First-principles data

* MgV2O4 in P-1: r2SCAN+U quadrupole coupling size (V) 8.56 MHz, highest NQR line (V) 1.71 MHz
* copper aluminum germanide (Cu6AlGe) in Pmm2: DFT-r2SCAN quadrupole coupling size (Ge) 11.0 MHz, highest NQR line (Ge) 1.83 MHz
* indium gallium aluminum antimonide (InGaAlSb3) in Imm2: r2SCAN+rVV10 quadrupole coupling size (Ga) 2.07 MHz, highest NQR line (Ga) 1.05 MHz, field gradient Vzz (Al) 0.26 ×10²¹ V/m², field gradient's asymmetry (Al) 0.50, quadrupole coupling size (Al) 0.922 MHz, highest NQR line (Al) 0.265 MHz
* RbLaSi(CN2)4 in I-4: DFT-r2SCAN quadrupole coupling size (La) 24.1 MHz, highest NQR line (La) 5.17 MHz, field gradient Vzz (Si) 0.29 ×10²¹ V/m², field gradient's asymmetry (Si) 0.00, field gradient Vzz (C) -3.62 ×10²¹ V/m², field gradient's asymmetry (C) 0.11
* CaNi2Sn2 in I4/mmm: DFT-r2SCAN quadrupole coupling size (Ni) 0.258 MHz, highest NQR line (Ni) 0.129 MHz, field gradient Vzz (Sn) 12.3 ×10²¹ V/m², field gradient's asymmetry (Sn) 0.00
* PdGaAl4 in I41/amd: DFT-r2SCAN quadrupole coupling size (Ga) 2.32 MHz, highest NQR line (Ga) 1.16 MHz, field gradient Vzz (Al) -1.85 ×10²¹ V/m², field gradient's asymmetry (Al) 0.79, quadrupole coupling size (Al) 6.58 MHz, highest NQR line (Al) 1.80 MHz
* CuInSb2Se5 in Cmc21: r2SCAN+rVV10 quadrupole coupling size (In) 184 MHz, highest NQR line (In) 30.4 MHz
* Ba2Zn3Ga4Ge in P-4m2: DFT-r2SCAN quadrupole coupling size (Ge) 39.5 MHz, highest NQR line (Ge) 6.58 MHz
* Ti2NiZn intermetallic in P4mm: DFT-r2SCAN quadrupole coupling size (Zn) 4.88 MHz, highest NQR line (Zn) 1.46 MHz
* aluminum chromium iridium oxide (AlCrIrO6) in P4_2nm: r2SCAN+U quadrupole coupling size (Cr) 10.0 MHz, highest NQR line (Cr) 5.43 MHz
* LaZrNi2P2 in P-3m1: DFT-r2SCAN quadrupole coupling size (Zr) 2.21 MHz, highest NQR line (Zr) 0.664 MHz, field gradient Vzz (Ni) 2.99 ×10²¹ V/m², field gradient's asymmetry (Ni) 0.00, quadrupole coupling size (Ni) 11.7 MHz, highest NQR line (Ni) 5.86 MHz
* barium calcium vanadium oxide (BaCaV2O7) in Pnma: DFT-r2SCAN quadrupole coupling size (Ca) 4.14 MHz, highest NQR line (Ca) 0.862 MHz
* strontium manganese hafnium sulfide (Sr2MnHfS5) in Cmc2_1: DFT-r2SCAN quadrupole coupling size (Hf) 1358 MHz, highest NQR line (Hf) 283 MHz
* titanium tantalum gallium carbide (TiTaGaC) in P6_3mc: DFT-r2SCAN quadrupole coupling size (Ta) 618 MHz, highest NQR line (Ta) 133 MHz, field gradient Vzz (Ga) -14.2 ×10²¹ V/m², field gradient's asymmetry (Ga) 0.00, quadrupole coupling size (Ga) 58.7 MHz, highest NQR line (Ga) 29.4 MHz
* lanthanum cobalt silver carbide (La2CoAgC) in P4/mmm: DFT-r2SCAN quadrupole coupling size (Co) 83.1 MHz, highest NQR line (Co) 17.8 MHz, field gradient Vzz (Ag) -2.56 ×10²¹ V/m², field gradient's asymmetry (Ag) 0.00, field gradient Vzz (C) -2.93 ×10²¹ V/m², field gradient's asymmetry (C) 0.00
* C13H10ClNO in P-1: r2SCAN+rVV10 quadrupole coupling size (N) 3.63 MHz, highest NQR line (N) 2.96 MHz, field gradient Vzz (Cl) 34.6 ×10²¹ V/m², field gradient's asymmetry (Cl) 0.10, quadrupole coupling size (Cl) 68.3 MHz, highest NQR line (Cl) 34.2 MHz
* HfZrAs in Pnma: DFT-r2SCAN quadrupole coupling size (Zr) 2.90 MHz, highest NQR line (Zr) 0.836 MHz, field gradient Vzz (As) 6.79 ×10²¹ V/m², field gradient's asymmetry (As) 0.24, quadrupole coupling size (As) 51.0 MHz, highest NQR line (As) 25.8 MHz
* barium chromium fluoride (BaCrF7) in P2_1/c: r2SCAN+U quadrupole coupling size (Cr) 30.9 MHz, highest NQR line (Cr) 16.2 MHz
* LiTlRuCl6 in P312: r2SCAN+rVV10 quadrupole coupling size (Cl) 34.5 MHz, highest NQR line (Cl) 17.5 MHz
* Cs2IrBrCl5 in I4mm: r2SCAN+rVV10 quadrupole coupling size (Br) 319 MHz, highest NQR line (Br) 159 MHz
* PaNpVO6 in P-31c: r2SCAN+U quadrupole coupling size (O) 1.87 MHz, highest NQR line (O) 0.528 MHz
* Sc6VBi2 in P-62m: DFT-r2SCAN quadrupole coupling size (Bi) 16.9 MHz, highest NQR line (Bi) 2.82 MHz
* Li3MnTi2Se6 in P-1: DFT-r2SCAN quadrupole coupling size (Ti) 14.7 MHz, highest NQR line (Ti) 2.87 MHz
* CuSbOTe in Pbcm: DFT-r2SCAN quadrupole coupling size (O) 5.28 MHz, highest NQR line (O) 1.51 MHz